Computed values

formula; case; functional; remark; binding energy (positive if they attract) (Ag_Zn(+1) + Li_Zn(-1) → Ag_Zn–Li_Zn(0)) [eV]; binding energy (positive if they attract) (Ag_Zn(0) + Li_Zn(-1) → Ag_Zn–Li_Zn(-1)) [eV]; binding energy (positive if they attract) (Ag_Zn(-1) + Li_Zn(-1) → Ag_Zn–Li_Zn(-2)) [eV]
zincite (zinc monoxide); defect pair of an Ag dopant on a Zn site and a Li dopant on a Zn site (Ag_Zn–Li_Zn); r²SCAN; Li_Zn probably holds its hole too weakly here; 0.40; 0.14; -0.41